Simulation summary

Crystal & Space group & System & experimental value & Method & Remark & Result \\
\hline
SrHgGeSe4 & Ama2 & - & - & r2SCAN+rVV10 and r2SCAN & signs depend on the cell's orientation & piezoelectric strain constant d15 -6.2 pC/N; piezoelectric strain constant d24 -4.3 pC/N; piezoelectric strain constant d31 -1.5 pC/N; piezoelectric strain constant d32 -2.8 pC/N; piezoelectric strain constant d33 0.0 pC/N \\
La$_{2}$ScHfAs$_{4}$ & P2/m & - & - & DFT (r2SCAN) & - & theoretical band-gap energy 0.00 eV \\
AgCu$_{2}$F$_{6}$ & P2$_{1}$/c & - & - & DFT (r2SCAN) & - & density-of-states mass of conduction electrons 11 mₑ; conduction-band effective DOS at 300 K 8.6e+20 cm^-3; spacing of the two lowest conduction bands in the spin channel of the CBM 0.00 eV; hole effective mass m$_{p}$* 8.1 mₑ; DOS effective mass m*$_{DOS}$ (holes) 5.7 mₑ; effective DOS N$_{v}$ (T = 300 K) 3.4e+20 cm^-3 \\
Li2NiCo(PO4)2 & P21/m & - & - & r2SCAN+U & - & heat of formation -2.27 eV atom⁻¹ \\
Sc$_{4}$OsHg$_{3}$ & P4/mmm & - & - & DFT (r2SCAN) & - & reflectivity at 450 nm 47 %; reflectivity at 550 nm 48 %; reflectivity at 633 nm 49 %; reflectivity at 650 nm 49 % \\
Ba$_{3}$Ge$_{6}$O$_{9}$N$_{4}$ & P3 & - & - & DFT (r2SCAN) & - & E_above_hull 1 meV atom⁻¹; energy of cohesion 5.13 eV atom⁻¹; crystal density 5.07 g cm⁻³ \\
C$_{10}$H$_{7}$BrN$_{2}$ & P2$_{1}$/c & - & - & r2SCAN+rVV10 & - & conduction-band effective mass 3.00 mₑ \\
SSeSn$_3$Te & P2$_1$/m, monoclinic & - & - & r2SCAN+rVV10 & - & elastic shear modulus 14.4 GPa; modulus of elasticity 37.0 GPa; Poisson's ratio ν 0.29; crystal density 5.80 g cm⁻³; bulk modulus B 27.4 GPa; A^U 3.1 \\
Cs$_{3}$Bi$_{2}$I$_{6}$Cl$_{3}$ & P-3m1 & geometry: r2SCAN-rVV10 & band gap = 2.07 eV & HSE06 with spin-orbit coupling & - & theoretical band-gap energy 1.88 eV \\
Cs$_{2}$SrU$_{2}$O$_{7}$ & I4/mmm & - & - & r2SCAN+U & - & mean Bader atomic volume of cesium 34.4 Å^3; mean Bader atomic volume of strontium 17.9 Å^3; mean Bader atomic volume of uranium 15.3 Å^3; mean Bader atomic volume of oxygen 15.6 Å^3 \\
LiAl(NH$_{2}$)$_{4}$ & P2$_{1}$/c & Tm$_{\mathrm{Li}}$ defect & - & r2SCAN+rVV10 with HSE06 band edges & further charges may be stable; 4f levels left out & (1+/2+) charge transition level above the VBM 3.32 eV; (1+/2+) charge transition level below the CBM 1.69 eV; (0/1+) charge transition level above the VBM 4.72 eV; (0/1+) charge transition level below the CBM 0.28 eV \\
ScSbTe$_{3}$ & Pnma & conduction-band electrons & - & r2SCAN + SOC & The undoped crystal's own electrons and holes change the coefficient by 10 μV/K or more up to 10¹⁸ per cm³ at 600 K and up to 10¹⁹ at 900 K, and the second set's often at heavier doping and lower temperature too. Those values hang on the gap, and on giving electrons and holes the same relaxation time. r2SCAN usually makes a gap too narrow. HSE06 gives these bands a gap of 0.95 eV & thermopower at 900 K for a doping level of 1e+18 cm⁻³ -135 μV K⁻¹; thermopower at 900 K for a doping level of 1e+19 cm⁻³ -394 μV K⁻¹; thermopower at 900 K for a doping level of 1e+20 cm⁻³ -249 μV K⁻¹; thermopower at 900 K for a doping level of 1e+21 cm⁻³ -86 μV K⁻¹ \\
Rh$_{2}$SeSCl$_{2}$ & Cm & - & - & r2SCAN+rVV10 & - & conduction-band effective mass 0.65 mₑ \\
LiYUS$_{4}$ & Imma & - & - & r2SCAN+rVV10 & - & m(U) 1.89 Bohr magnetons \\
α-Mg$_{3}$Bi$_{2}$ & - & - & - & r2SCAN+rVV10 & - & rms displacement of Mg along c at 298 K 0.143 angstrom; rms displacement of Mg perpendicular to c at 298 K 0.147 angstrom; rms displacement of Bi along c at 298 K 0.113 angstrom; rms displacement of Bi perpendicular to c at 298 K 0.126 angstrom \\
Ta$_{6}$W$_{5}$Ge & Immm & - & - & DFT (r2SCAN) & - & Ta–W nearest-neighbor distance 2.77 angstrom; Ta–Ge nearest-neighbor distance 2.81 angstrom \\
RbK4CuAs2 & P63/mmc & - & - & r2SCAN+rVV10 & - & E_above_hull 1 meV atom⁻¹; energy of cohesion 2.30 eV atom⁻¹; crystal density 2.85 g cm⁻³ \\
RbP$_{4}$N$_{7}$ & Pnma & - & - & DFT (r2SCAN) & - & α$_{e}$ 1.63; binding energy of the electron polaron 156 meV; effective mass of the electron polaron 1.2 mₑ; Fröhlich electron-phonon coupling parameter for holes 2.72; polaronic binding energy of a hole 263 meV \\
ReB & P-6m2 & - & - & DFT (PBEsol) & - & bulk modulus 368 GPa \\
Ba$_{4}$Ag$_{2}$In & R-3m & - & - & DFT (r2SCAN) & - & m(In) 0.06 Bohr magnetons \\
InYTe$_{2}$ & P4/mmm & - & - & OFR2 & doubtful: it includes the strain energy of another functional's geometry & heat of formation -0.87 eV atom⁻¹ \\
Ge$_{0.25}$Si$_{0.08}$Te$_{0.14}$Se$_{0.53}$ glass & - & - & - & r2SCAN+rVV10 & a learned potential made the glass & harmonic specific heat at 500 K 0.303 J/(g K); harmonic specific heat at 600 K 0.306 J/(g K) \\
Mn4InSnC2 & P-6m2 & - & - & DFT (r2SCAN) & - & average volume per atom 13.2 Å3/atom \\
WNi6Zn & P4/mmm & - & - & DFT (r2SCAN) & - & theoretical band-gap energy 0.00 eV \\